Computed values

| Crystal | Space group | Theory | Result |
|---|---|---|---|
| Ba2 Bi2 In15 | R$\bar{3}$m | r²SCAN | ΔE$_{hull}$ 105 meV per atom; energy of cohesion 2.54 eV atom⁻¹; D(E$_{F}$) 0.44 per eV per atom; unrenormalized Sommerfeld coefficient γ$_{0}$ 19.9 mJ/(mol K²); crystal density 7.21 g cm⁻³; formation enthalpy with spin-orbit coupling -0.190 eV atom⁻¹ |
| Co1 Pd3 Sc4 | P4/mmm | r²SCAN | ΔE$_{hull}$ 7 meV per atom; energy of cohesion 4.91 eV atom⁻¹; D(E$_{F}$) 0.51 per eV per atom; unrenormalized Sommerfeld coefficient γ$_{0}$ 9.60 mJ/(mol K²); crystal density 6.68 g cm⁻³ |
| La5 Rh1 Zn4 | P4/mmm | r²SCAN | ΔE$_{hull}$ 40 meV per atom; energy of cohesion 3.50 eV atom⁻¹; D(E$_{F}$) 0.88 per eV per atom; unrenormalized Sommerfeld coefficient γ$_{0}$ 20.8 mJ/(mol K²); crystal density 6.84 g cm⁻³ |
| YPd6Sn | P4/mmm | r²SCAN | ΔE$_{hull}$ 4 meV per atom; energy of cohesion 4.69 eV atom⁻¹; D(E$_{F}$) 0.21 per eV per atom; unrenormalized Sommerfeld coefficient γ$_{0}$ 4.00 mJ/(mol K²); crystal density 10.58 g cm⁻³; formation enthalpy with spin-orbit coupling -0.682 eV atom⁻¹ |
| Ir1 Li1 Pu1 | P4/nmm | r²SCAN | ΔE$_{hull}$ 0.0 meV per atom; energy of cohesion 4.47 eV atom⁻¹; D(E$_{F}$) 0.82 per eV per atom; unrenormalized Sommerfeld coefficient γ$_{0}$ 5.82 mJ/(mol K²); crystal density 12.84 g cm⁻³; formation enthalpy with spin-orbit coupling -0.504 eV atom⁻¹ |
| RhCu2Zn5 | I4/mmm | r²SCAN | ΔE$_{hull}$ 9 meV per atom; energy of cohesion 2.81 eV atom⁻¹; D(E$_{F}$) 0.26 per eV per atom; unrenormalized Sommerfeld coefficient γ$_{0}$ 4.88 mJ/(mol K²); crystal density 8.93 g cm⁻³ |
| Au1 Mg4 Sr1 | Pmma | r²SCAN | ΔE$_{hull}$ 11 meV per atom; energy of cohesion 2.35 eV atom⁻¹; D(E$_{F}$) 0.44 per eV per atom; unrenormalized Sommerfeld coefficient γ$_{0}$ 6.30 mJ/(mol K²); crystal density 4.14 g cm⁻³; formation enthalpy with spin-orbit coupling -0.347 eV atom⁻¹ |
| Cu1 N1 Sc2 | Cmcm | r²SCAN | ΔE$_{hull}$ 94 meV per atom; energy of cohesion 5.31 eV atom⁻¹; D(E$_{F}$) 0.57 per eV per atom; unrenormalized Sommerfeld coefficient γ$_{0}$ 5.36 mJ/(mol K²); crystal density 4.84 g cm⁻³ |
| YCr4Fe8 | I4/mmm | r²SCAN | ΔE$_{hull}$ 197 meV per atom; energy of cohesion 4.07 eV atom⁻¹; D(E$_{F}$) 0.74 per eV per atom; unrenormalized Sommerfeld coefficient γ$_{0}$ 22.6 mJ/(mol K²); crystal density 7.34 g cm⁻³ |
| Au4 In1 Sc1 | C2/m | r²SCAN | ΔE$_{hull}$ 19 meV per atom; energy of cohesion 3.89 eV atom⁻¹; D(E$_{F}$) 0.32 per eV per atom; unrenormalized Sommerfeld coefficient γ$_{0}$ 4.56 mJ/(mol K²); crystal density 14.02 g cm⁻³; formation enthalpy with spin-orbit coupling -0.545 eV atom⁻¹ |
| Cu4 Fe1 S4 | I$\bar{4}$2m | r²SCAN | ΔE$_{hull}$ 3 meV per atom; energy of cohesion 3.95 eV atom⁻¹; D(E$_{F}$) 0.30 per eV per atom; unrenormalized Sommerfeld coefficient γ$_{0}$ 6.48 mJ/(mol K²); crystal density 4.86 g cm⁻³ |
| C1 Nb1 Ta1 Te2 | P3m1 | r²SCAN+rVV10 | ΔE$_{hull}$ 25 meV per atom; energy of cohesion 6.16 eV atom⁻¹; D(E$_{F}$) 0.18 per eV per atom; unrenormalized Sommerfeld coefficient γ$_{0}$ 2.10 mJ/(mol K²); crystal density 9.08 g cm⁻³; formation enthalpy with spin-orbit coupling -0.586 eV atom⁻¹ |
| Ir1 Ni2 Pt1 | P4/mmm | r²SCAN | ΔE$_{hull}$ 36 meV per atom; energy of cohesion 5.57 eV atom⁻¹; D(E$_{F}$) 0.76 per eV per atom; unrenormalized Sommerfeld coefficient γ$_{0}$ 7.20 mJ/(mol K²); crystal density 16.39 g cm⁻³; formation enthalpy with spin-orbit coupling -0.045 eV atom⁻¹ |
| H4 Li4 Pd1 Pt1 | P4/mmm | r²SCAN | ΔE$_{hull}$ 1 meV per atom; energy of cohesion 3.05 eV atom⁻¹; D(E$_{F}$) 0.08 per eV per atom; unrenormalized Sommerfeld coefficient γ$_{0}$ 2.0 mJ/(mol K²); crystal density 5.64 g cm⁻³; formation enthalpy with spin-orbit coupling -0.497 eV atom⁻¹ |
| Sr2RhPdBi2 | Ibam | r²SCAN+rVV10 | ΔE$_{hull}$ 111 meV per atom; energy of cohesion 3.86 eV atom⁻¹; D(E$_{F}$) 0.78 per eV per atom; unrenormalized Sommerfeld coefficient γ$_{0}$ 11.10 mJ/(mol K²); crystal density 8.14 g cm⁻³; formation enthalpy with spin-orbit coupling -0.622 eV atom⁻¹ |
| Y12Ni6Ge | Im-3 | r²SCAN | ΔE$_{hull}$ 25 meV per atom; energy of cohesion 4.63 eV atom⁻¹; D(E$_{F}$) 0.89 per eV per atom; unrenormalized Sommerfeld coefficient γ$_{0}$ 39.9 mJ/(mol K²); crystal density 5.48 g cm⁻³ |
| Ba1 Ga1 Pd1 Sn1 | R3m | r²SCAN | ΔE$_{hull}$ 76 meV per atom; energy of cohesion 3.73 eV atom⁻¹; D(E$_{F}$) 0.53 per eV per atom; unrenormalized Sommerfeld coefficient γ$_{0}$ 5.04 mJ/(mol K²); crystal density 6.67 g cm⁻³; formation enthalpy with spin-orbit coupling -0.674 eV atom⁻¹ |
| Co1 Hf1 Ir1 | Imma | r²SCAN | ΔE$_{hull}$ 89 meV per atom; energy of cohesion 6.68 eV atom⁻¹; D(E$_{F}$) 0.47 per eV per atom; unrenormalized Sommerfeld coefficient γ$_{0}$ 3.30 mJ/(mol K²); crystal density 15.59 g cm⁻³; formation enthalpy with spin-orbit coupling -0.628 eV atom⁻¹ |
| C1 S1 Sc4 | Imma | r²SCAN | ΔE$_{hull}$ 51 meV per atom; energy of cohesion 5.44 eV atom⁻¹; D(E$_{F}$) 0.63 per eV per atom; unrenormalized Sommerfeld coefficient γ$_{0}$ 8.94 mJ/(mol K²); crystal density 3.19 g cm⁻³ |
| Co1 Ni5 Te12 | C2/m | r²SCAN+rVV10 | ΔE$_{hull}$ 8 meV per atom; energy of cohesion 3.54 eV atom⁻¹; D(E$_{F}$) 0.50 per eV per atom; unrenormalized Sommerfeld coefficient γ$_{0}$ 21.1 mJ/(mol K²); crystal density 7.45 g cm⁻³; formation enthalpy with spin-orbit coupling -0.231 eV atom⁻¹ |
| Co2 Rh3 V3 | Immm | r²SCAN | ΔE$_{hull}$ 85 meV per atom; energy of cohesion 5.22 eV atom⁻¹; D(E$_{F}$) 1.05 per eV per atom; unrenormalized Sommerfeld coefficient γ$_{0}$ 19.76 mJ/(mol K²); crystal density 9.38 g cm⁻³ |
| Au2 Ba3 Cu1 | Pnma | r²SCAN | ΔE$_{hull}$ 21 meV per atom; energy of cohesion 3.34 eV atom⁻¹; D(E$_{F}$) 0.70 per eV per atom; unrenormalized Sommerfeld coefficient γ$_{0}$ 9.84 mJ/(mol K²); crystal density 7.19 g cm⁻³; formation enthalpy with spin-orbit coupling -0.529 eV atom⁻¹ |
| MnPdAu2 | P4/mmm | r²SCAN | ΔE$_{hull}$ 51 meV per atom; energy of cohesion 3.84 eV atom⁻¹; D(E$_{F}$) 0.28 per eV per atom; unrenormalized Sommerfeld coefficient γ$_{0}$ 2.68 mJ/(mol K²); crystal density 14.09 g cm⁻³; formation enthalpy with spin-orbit coupling -0.307 eV atom⁻¹ |
| Ga12 Sc1 Y3 | P4/mmm | r²SCAN | ΔE$_{hull}$ 44 meV per atom; energy of cohesion 3.68 eV atom⁻¹; D(E$_{F}$) 0.42 per eV per atom; unrenormalized Sommerfeld coefficient γ$_{0}$ 16.0 mJ/(mol K²); crystal density 6.41 g cm⁻³ |
| Rh5 Sn7 | I4mm | r²SCAN | ΔE$_{hull}$ 0.0 meV per atom; energy of cohesion 4.62 eV atom⁻¹; D(E$_{F}$) 0.35 per eV per atom; unrenormalized Sommerfeld coefficient γ$_{0}$ 10.0 mJ/(mol K²); crystal density 9.46 g cm⁻³; formation enthalpy with spin-orbit coupling -0.448 eV atom⁻¹ |
| S3 Ti8 | C2/m | r²SCAN | ΔE$_{hull}$ 9 meV per atom; energy of cohesion 5.20 eV atom⁻¹; D(E$_{F}$) 0.74 per eV per atom; unrenormalized Sommerfeld coefficient γ$_{0}$ 19.2 mJ/(mol K²); crystal density 4.77 g cm⁻³ |
| Au1 La2 Te4 | P2$_{1}$/m | r²SCAN+rVV10 | ΔE$_{hull}$ 95 meV per atom; energy of cohesion 4.50 eV atom⁻¹; D(E$_{F}$) 0.12 per eV per atom; unrenormalized Sommerfeld coefficient γ$_{0}$ 2.03 mJ/(mol K²); crystal density 7.53 g cm⁻³; formation enthalpy with spin-orbit coupling -1.305 eV atom⁻¹ |
| Ni5 Se2 Si1 | I4/mmm | r²SCAN+rVV10 | ΔE$_{hull}$ 0.0 meV per atom; energy of cohesion 4.77 eV atom⁻¹; D(E$_{F}$) 0.42 per eV per atom; unrenormalized Sommerfeld coefficient γ$_{0}$ 8.00 mJ/(mol K²); crystal density 7.13 g cm⁻³ |
| Au14 Sn1 Zn1 | P4/mmm | r²SCAN | ΔE$_{hull}$ 35 meV per atom; energy of cohesion 3.31 eV atom⁻¹; D(E$_{F}$) 0.30 per eV per atom; unrenormalized Sommerfeld coefficient γ$_{0}$ 11.2 mJ/(mol K²); crystal density 17.3 g cm⁻³; formation enthalpy with spin-orbit coupling -0.017 eV atom⁻¹ |
| Au1 Ni2 Y6 | Immm | r²SCAN | ΔE$_{hull}$ 27 meV per atom; energy of cohesion 4.54 eV atom⁻¹; D(E$_{F}$) 0.99 per eV per atom; unrenormalized Sommerfeld coefficient γ$_{0}$ 21.06 mJ/(mol K²); crystal density 6.38 g cm⁻³; formation enthalpy with spin-orbit coupling -0.393 eV atom⁻¹ |
| Al1 V3 W1 | P$\bar{1}$ | r²SCAN | ΔE$_{hull}$ 108 meV per atom; energy of cohesion 5.24 eV atom⁻¹; D(E$_{F}$) 0.82 per eV per atom; unrenormalized Sommerfeld coefficient γ$_{0}$ 9.60 mJ/(mol K²); crystal density 8.51 g cm⁻³; formation enthalpy with spin-orbit coupling -0.118 eV atom⁻¹ |
| Nb1 Sc4 Zn5 | P4/mmm | r²SCAN | ΔE$_{hull}$ 56 meV per atom; energy of cohesion 3.30 eV atom⁻¹; D(E$_{F}$) 0.66 per eV per atom; unrenormalized Sommerfeld coefficient γ$_{0}$ 15.5 mJ/(mol K²); crystal density 5.59 g cm⁻³ |